Task: estimate the r²SCAN result for tetragonal CaZrRh₂ (P4/mmm, #123).
Answer: width of hyperbolic range 0.00 eV and mean interband ε2 from 800 to 2500 nm 39

Q: What does r2SCAN shifted to the HSE06 gap give for triclinic Nd₂As₄O₉ (P1̄, #2)?
A: The refractive index at long wavelengths is 1.93, the electronic permittivity is 3.74, the refractive index at 589 nm is 1.98, the birefringence at long wavelengths is 0.062, the birefringence at 589 nm is 0.068 and the Abbe number is 31.

Q: What does GGA-PBEsol give for orthorhombic RhTaO₄ (Cmmm, #65)?
A: The volume is 11 Å³/atom.

Q: What does r²SCAN give for Zr₃AlC₂ MAX phase?
A: The mean Bader basin volume (Zr) is 13.5 Å³, the mean Bader basin volume (Al) is 26.4 Å³ and the mean Bader basin volume (C) is 14.6 Å³.

Q: What does r²SCAN give for tetragonal Ca₂TiPt₄Ge₃ (P4̄m2, #115)?
A: The wavelength (dip in reflectance) is 670 nm and the reflectance (dip in reflectance) is 46 %.

Task: estimate the HSE06 result for a La-on-Sr substitution (LaSr) in double perovskite Sr₂ZnMoO₆ (I4/m, #87) (remark: further charges may be stable).
Answer: transition level above valence band (+1/0) 3.22 eV and transition level below conduction band (+1/0) 0.42 eV

Q: What does r2SCAN with HSE06 band edges give for a Nd-on-Sr substitution (NdSr) in beta-strontium carbodiimide (R3̄m, #166) (optimal growth conditions for forming the defect) (remark: further charges may be stable)?
A: The formation energy with Fermi level at valence band top (charge +1) is -2.37 eV and the formation energy with Fermi level at valence band top (charge -1) is 5.55 eV.

Task: estimate the r2SCAN with HSE06 band edges result for VZn3 on Si(001) (remark: this method failed its lab check).
Answer: electron barrier 0.28 eV and hole barrier 0.84 eV

Task: estimate the r²SCAN result for YSc5As6 (C2/m).
Answer: permittivity at 633 nm (ε1) 8.7 and permittivity at 633 nm (ε2) 14

Task: estimate the r2SCAN+rVV10 result for Ba7AuBi2O2 (I4/mmm).
Answer: net moment 0.0 μB/atom

Task: estimate the r²SCAN result for hexagonal CeHS (P6₃/mmc, #194).
Answer: net moment 0.3 μB/atom

Q: What does r2SCAN+rVV10 with HSE06 band edges give for Fm-3m Ar(100) on P4/nmm PbClF(001)?
A: The valence offset (film less substrate) is -2.83 eV.